When 1:2 ordered perovskite Ba3CaTa2O9 is calculated with r²SCAN, the modulus of rigidity (G) is 82.6 GPa, the modulus of elasticity in tension is 206 GPa, the Poisson's ratio is 0.25, the ρ is 7.21 g/cc, the bulk modulus is 136 GPa and the universal elastic anisotropy (A_U) is 0.08.

We ran r²SCAN on CuScS2 in P3m1, trigonal (remark: signs depend on the cell's orientation) and found that its d33 (SHG) is 99.8 pm/V, its d31 (SHG) is -23.3 pm/V and its d22 (SHG) is 16.7 pm/V.

We ran HSE06 + spin-orbit coupling on holes in AuPS4 in P-1, triclinic and found that its thermoelectric power (TEP) at 900 K with doping of 1e+18 per cubic centimetre is 674 μV/K, its thermoelectric power (TEP) at 900 K with doping of 1e+19 per cubic centimetre is 476 μV/K, its thermoelectric power (TEP) at 900 K with doping of 1e+20 per cubic centimetre is 281 μV/K and its thermoelectric power (TEP) at 900 K with doping of 1e+21 per cubic centimetre is 106 μV/K.

We ran r2SCAN+rVV10 on amorphous Al72Zr28 oxide (remark: a learned potential made the glass; this method failed its lab check; its conductivities tend to be low) and found that its Allen-Feldman thermal conductivity at 300 K is 1.22 W/(m K) and its thermal diffusivity α at 300 K is 0.495 mm²/s.

We ran GGA-PBEsol on Ba3SrMg4 in Im-3m and found that its K_0 is 19 GPa.

We ran r2SCAN+rVV10 on K3CeY2Se6 in C2/m (at 600 K) and found that its median v_g of heat-carrying phonons along the κ_max direction is 1.5 km s⁻¹ and its median lifetime of phonons carrying heat along the best-conducting direction is 5.1 ps.

We ran r²SCAN on Ti5N2 in C2/c, monoclinic and found that its Ti–N nearest-neighbor distance is 2.06 angstrom.

When Sb substituting for Zn (site 1 of 2) in CdZn3Se4 in P-4m2 (16.7% Sb) is calculated with r²SCAN, the lattice constant a is 4.247 angstrom, the c is 11.46 angstrom, the average distance from the dopant site to its 4 nearest neighbors is 2.822 angstrom and the change in average atomic volume is 6.965 %.